formula & space group & case & functional & median free path (heat carriers) [nm] & median speed (heat carriers) [km/s] & median lifetime (heat carriers) [ps] \\
\hline
cobalt(III) oxide (Co2O3) & Pbca & at 300 K & r2SCAN+U & 130 & 4.9 & 25 \\